Calculations on Cs₃InBi₂ [Ibam, #72] with r2SCAN+rVV10 yield an abs(C_Q) for Bi of 629 MHz and a highest ν_NQR(Bi) of 105 MHz.
Calculations on NdHo3S6 [P21/m] (at 600 K) with DFT-r2SCAN yield a κ_ph of 1.8 W/(m·K), an isotopically pure κ_ph of 1.8 W/(m·K), a phonon thermal conductivity κ_ph in grains of size 100 nm of 1.4 W/(m·K), a lattice component of thermal diffusivity of 1.0 mm²/s, a heat capacity at constant volume (C_v) of 1.74 MJ/(m³ K) and a heat-capacity-weighted anharmonic phonon linewidth as a percentage of frequency of 3.8.
Calculations on La₄IrAu [P2₁/m, #11] with DFT-r2SCAN yield a bare intraband plasma frequency ħω_p of 2.87 eV, a lowest bare plasma energy over all polarisations of 2.59 eV, a first (lowest) plasmon energy of 11.51 eV, a plasmonic figure of merit −ε′/ε″ at 633 nm of 0.67, a solar-weighted absorptance of an optically thick sample of 37 % and a visible light transmittance of a 10 nm film of 35 %.
With DFT-r2SCAN, we obtain for a Zr₈O₃N(001) slab [C2/m, #12] (top layer a half-occupied layer of O, then 2 Zr) a direction-averaged surface stress (tensile positive) of 0.3 N/m.
Calculations on TaRhPt [Imm2] with DFT-r2SCAN (remark: metallic, and in good metals electrons carry most of the heat) yield an electron thermal conductivity k_e at 300 K (WF law) of 35 W/(m·K), a B/G of 2.91, a speed of sound (longitudinal) of 4.73 km/s, a S-wave velocity V_S of 2.30 km/s, a v_m of 2.58 km/s, a Debye characteristic temperature of 308 K and a minimum lattice thermal conductivity of 0.84 W/(m·K).
Calculations on Zr2GaB [R-3m] (+1% biaxial strain in the (11-20) plane, other dimensions held) with optB88-vdW yield a density of states N(E) averaged over approximately E_F ± 0.2 eV of 0.530 states/eV per atom and an average v_F of 4.174 10⁵ m/s.
Calculations on TlHfS₂Cl [P2₁/m, #11] (under uniaxial strain of -3% in the [010] direction) with DFT-r2SCAN yield a strain-induced change in total energy of 6.941 meV atom⁻¹ and a uniaxial stress (tension positive) of -2.829 GPa.
With r2SCAN+rVV10, we obtain for a TlZr₂AsSe₂(0001) slab [P6̄m2, #187] a surface energy σ of 0.39 J/m^2.
Calculations on HfSeS [P21/m] (at 300 K) with r2SCAN+rVV10 yield a median speed of the phonons responsible for heat conduction along the easiest heat-flow direction of 2.2 km/s and a median τ of heat-carrying phonons along the κ_max direction of 19 ps.
Calculations on Zr₃Zn₂ [P4₂/mnm, #136] with DFT-r2SCAN yield an EFG V_zz (Zn) of 1.32 ×10²¹ V/m², an asymmetry parameter η of the Zn EFG tensor of 0.05, an abs(C_Q) for Zn of 3.89 MHz and a highest ν_NQR(Zn) of 1.17 MHz.
Calculations on ScBrI₂ [Cm, #8] with DFT (LDA) (remark: without LO-TO splitting) yield a top zone-centre optical mode of 343 cm^-1.
With r2SCAN+rVV10 with HSE06 band edges, we obtain for the tetragonal AlGaAs₂(112) [zincblende (110)]/tetragonal InGaAs₂(100) [zincblende (110)] interface, lattice match 4 (remark: not checked against measurements) a valence band offset (AlGaAs₂ relative to InGaAs₂) of -0.47 eV and a conduction band offset (AlGaAs₂ relative to InGaAs₂) of 0.72 eV.
With r2SCAN+U, we obtain for a Ba₃Mn₂PtO₉(101̄1) slab [R3̄m, #166] (top layer a half-occupied layer of BaO, then Ba, from the bulk band edges) a surface electron affinity χ of 2.27 eV.
With r2SCAN+rVV10 with dielectric-dependent hybrid r2SCAN band edges, we obtain for the cubic AlP(110)/cubic SiGe(110) interface (remark: not checked against measurements) a valence band offset (AlP relative to SiGe) of -1.73 eV and a conduction band offset (AlP relative to SiGe) of -0.20 eV.
Calculations on Hf₂ZrC₂OF [R3m, #160] with DFT-r2SCAN yield a mass per unit volume of 9.76 g/cm3, an atomization energy per atom of 7.39 eV atom⁻¹ and a density of states at the Fermi level of 0.154 per eV per atom.
Calculations on Be₂GeSiN₄ [I4̄, #82] with DFT-r2SCAN yield an incompressibility of 223 GPa.
Calculations on p-type carriers in ordered Mg₀.₈Cd₀.₂S [P3m1, #156] with HSE06 + spin-orbit coupling yield a thermoelectric power at 900 K and a carrier density of 1e+18 cm⁻³ of 629 μV K⁻¹, a thermoelectric power at 900 K and a carrier density of 1e+19 cm⁻³ of 431 μV K⁻¹, a thermoelectric power at 900 K and a carrier density of 1e+20 cm⁻³ of 238 μV K⁻¹ and a thermoelectric power at 900 K and a carrier density of 1e+21 cm⁻³ of 79 μV K⁻¹.
Calculations on Pm-3m SrTl(100) on R-3m ScAlCO(11-20) with r2SCAN+rVV10 yield a shortest film–substrate distance of 2.39 Å and an interfacial dipole of 0.610 eV.
With r2SCAN+rVV10, we obtain for amorphous Sn71W16Zn13 oxide (remark: a learned potential made the glass; this method failed its lab check; its conductivities tend to be low) a thermal conductivity at 100 K from Allen-Feldman theory of 0.392 W/(m·K), a thermal conductivity at 150 K from Allen-Feldman theory of 0.520 W/(m·K), a thermal conductivity at 200 K from Allen-Feldman theory of 0.608 W/(m·K), a thermal conductivity at 250 K from Allen-Feldman theory of 0.669 W/(m·K), a thermal conductivity at 400 K from Allen-Feldman theory of 0.768 W/(m·K) and a thermal conductivity at 500 K from Allen-Feldman theory of 0.798 W/(m·K).
With DFT-r2SCAN, we obtain for KPtGa₆ [P4/mmm, #123] an atomic volume of 19.8 A^3/atom.
With r2SCAN with HSE06 band edges, we obtain for V_Ge in wurtzstannite Cu₂CdGeS₄ an unpaired-electron count n_unp at a net charge of +2 of 0.00, an unpaired-electron count n_unp at a net charge of +1 of 1, an unpaired-electron count n_unp at a net charge of 0 of 0.00, an unpaired-electron count n_unp at a net charge of -1 of 3 and an unpaired-electron count n_unp at a net charge of -2 of 2.
With DFT-PBEsol, we obtain for CsRbLa₂O₄ [P6̄m2, #187] a static dielectric constant κ of 19.2.
Calculations on the (11-20) surface of MgCdS2 [R3m] with r2SCAN+rVV10 yield a surface energy σ of 0.61 J/m^2.
Calculations on ordered Ba₀.₂Sr₀.₈O [C2/m, #12] with DFT-r2SCAN yield an elongation ratio of the Wulff shape of 1.01, an equilibrium crystal shape (ECS) flatness of 1.003, a surface area fraction of the dominant form on the equilibrium crystal shape of 67 %, a Wulff-shape surface energy Σγ_hkl A_hkl/ΣA_hkl of 0.55 J/m^2, a formation energy E_f of 5 nm NPs of -2.823 eV atom⁻¹ and a degree of sphericity of the equilibrium crystal habit of 0.81.
Calculations on SrIrAs [P6₃/mmc, #194] with DFT (LDA) yield a calculated E_gap of 0.00 eV.
Calculations on Mg₃GeTe₄ [I4̄2m, #121] with r2SCAN and r2SCAN+rVV10 (remark: signs depend on the cell's orientation) yield an ionic Pockels tensor component r41^ion of 1.03 pm/V and an ionic Pockels tensor component r63^ion of 0.03 pm/V.
With DFT-r2SCAN, we obtain for HfZn₂Al₃ [Cmmm, #65] a C11 of 185 GPa, a C12 of 65.4 GPa, a C13 of 66.7 GPa, a C22 of 165 GPa, a C23 of 77.1 GPa and a C33 of 177 GPa.
With DFT-r2SCAN, we obtain for La2Cu2Ga3 [Cmcm] a ρλ along the worst axis of 21.7 ×10⁻¹⁶ Ω m².
Calculations on trigonal V₆C₅(0001) covered by fcc Ni(111) with r2SCAN+rVV10 yield an ideal work of separation (W_sep) of 5.05 J/m^2, a shortest film–substrate distance of 1.85 Å and a ΔΦ (Ni relative to V₆C₅) of -0.679 eV.
With DFT-r2SCAN, we obtain for ZnInCrS₄ [Imma, #74] a Zn RMS displacement per axis at 298 K of 0.097 Å, an In RMS displacement per axis at 298 K of 0.094 Å, a Cr RMS displacement per axis at 298 K of 0.077 Å and a S RMS displacement per axis at 298 K of 0.083 Å.
With DFT-r2SCAN, we obtain for Sc₂CoCu [Fm3̄m, #225] an avg. Bader vol. (Sc) of 11.2 Å³, an avg. Bader vol. (Co) of 21.9 Å³ and an avg. Bader vol. (Cu) of 21.0 Å³.
Calculations on Zr₂ZnAs [Amm2, #38] with DFT-r2SCAN yield a plasma frequency ω_p of 3.69 eV, an rms band velocity at the Fermi level of 4.16 ×10⁵ m/s, a ρ_0λ product of 16.0 ×10⁻¹⁶ Ω m², a lowest Drude plasma frequency of 3.14 eV, a Drude plasma energy (maximum over directions) of 4.47 eV and a best-axis ρλ of 11.1 ×10⁻¹⁶ Ω m².